compound; symmetry; method; remark; result
VRu2O7; P21/c; r²SCAN+rVV10; -; "volume of the conventional unit cell 823.2 Å³; number of atoms in the cell 80"
Pb4SnSe5; C2/m; DFT-PBEsol; -; "volume of the conventional unit cell 559.1 Å³; number of atoms in the cell 20; volume per atom 27.95 Å³"
BaSrMgZnN; Pmmm; DFT-PBEsol; -; volume of the conventional unit cell (Z = 3) 374.3 Å³
Zn5CuFe6B3; Cmcm; DFT-PBE; -; volume of the conventional unit cell (Z = 4) 664.8 Å³
SnGeSeTe; Pmm2; PET-MAD-S 1.6 (machine-learned potential); -; volume of the conventional unit cell (4 atoms) 115.4 Å³
SnGe3C6; I-4m2; GFN1-xTB (tight binding); -; "volume of the conventional unit cell 225.0 Å³; number of formula units Z 2"
Ni5Eu; P6/mmm; DFT (r2SCAN); -; volume of the conventional unit cell (6 atoms) 82.02 Å³
Al2CaSe4; Cccm; r²SCAN+rVV10; -; volume of the conventional unit cell (28 atoms) 697.5 Å³
Y6Al2O; Fm-3m; DFT (r2SCAN); -; "volume of the conventional unit cell 875.2 Å³; number of formula units Z 4; volume per atom 24.31 Å³"
ordered Si0.5Ge0.5; Fm-3m; DFT-PBE; -; "volume of the conventional unit cell 143.5 Å³; number of atoms in the cell 8"
Al5Ag3; P2/m; rev-vdW-DF2; -; volume of the conventional unit cell (8 atoms) 133.5 Å³
AgCo2Zr2; Immm; EAM (force field); doubtful: it relaxed to a cell whose proportions differ from the given one's by over 8%; volume of the conventional unit cell (Z = 2) 167.7 Å³